First-principles data

CdAlBiTe in Pmn2_1 / r²SCANh / cell volume V (Z = 2): 266.1 Å³